First-principles data

When SiC (cubic, F-43m) is measured, the defect level below the conduction band is 0.0536 eV (single crystal, for N, donor, C site, two-electron satellite photoluminescence).
Q: What does DD-RSH-CAM give for nitrogen incorporated on the carbon sublattice in 3C-carborundum in F-43m (remark: further charges may be stable)?
A: The donor ionization energy (+/0) is 0.04 eV.